Calculated properties

At the DFT (r2SCAN) level, Pt8GeB3 (P-3m1) shows a unit cell volume of 169.0 Å³, a number of atoms in the cell of 12 and a volume per atom of 14.08 Å³.
According to PET-OMAD-S (machine-learned potential), AlB2-type niobium diboride (P6/mmm) has a unit cell volume (3 atoms) of 27.33 Å³ and a volume per atom of 9.111 Å³.
At the DFT (r2SCAN) level, half-Heusler BiIrHf shows a unit cell volume of 263.7 Å³, a number of formula units Z of 4 and a volume per atom of 21.98 Å³.
According to DFT (r2SCAN), PdMgTe (F-43m) has a unit cell volume of 257.4 Å³ and a number of formula units Z of 4.
At the DFT (r2SCAN) level, NiAs-type PbPt shows a unit cell volume of 89.28 Å³ and a number of atoms in the cell of 4.
According to r2SCAN-L, V₂HfC₂ (Immm) has a unit cell volume (Z = 2) of 120.8 Å³ and a volume per atom of 12.08 Å³.
At the non-SCC DFTB (tight binding) level, high quartz (silica) shows a unit cell volume (Z = 3) of 117.2 Å³.
At the r2SCAN+rVV10 level, ZnCdBa₂ (Fm-3m) shows a unit cell volume (16 atoms) of 561.6 Å³.
According to MACE-MPA-0 (machine-learned potential), HfBe₂ (P6/mmm) has a unit cell volume of 39.49 Å³ and a number of atoms in the cell of 3.
According to DFT (r2SCAN), Cs₃SiSe₃ (C2/m) has a unit cell volume of 1084 Å³ and a number of atoms in the cell of 28.
According to DFT (r2SCAN), Ta2NbIr (Ama2) has a unit cell volume (Z = 4) of 272.2 Å³.
According to optB88-vdW, AlIn₂P₂As (Cm) has a unit cell volume (12 atoms) of 305.8 Å³.